DFT results

ZnTe (space group Pm-3n) was studied in r2SCAN+rVV10, where its mass density equals 4.53 g/cm3, its signed distance to the hull of all other phases (positive above) equals 192 meV per atom and its cohesive energy of the solid equals 2.44 eV atom⁻¹. Experiment gives ZnTe (F-43m) a density of 5.65 g/cm³ and a cohesive energy of 109 kcal/mol, or 2.36 eV per atom.
The (100) surface of NbNO (space group I41md) (5.9 Å film) was studied in DFT-PBE, where its surface electron affinity equals 4.94 eV.
the Ca-Pt-Au-Pb compound Ca4PtAu2Pb (space group P4/mmm) was studied in DFT-r2SCAN, where its E_form equals -0.79 eV atom⁻¹.
Within DFT (LDA), molybdenum zirconium nitride (MoZr3N4) (space group P-6m2) is found to have an E_form of -1.69 eV atom⁻¹.